Ru3Tc in P-6m2
functional: r2SCAN with the coupling to phonons
electronic specific heat coefficient γ calculated with r2SCAN: 11.96 mJ/(mol K²)

V3Cr2B6 in Cmmm
functional: r2SCAN with the coupling to phonons
electronic specific heat coefficient γ calculated with r2SCAN: 17.55 mJ/(mol K²)

Ge4La2PdRh3 in P-4m2
functional: r2SCAN with the coupling to phonons
electronic specific heat coefficient γ calculated with r2SCAN: 41.11 mJ/(mol K²)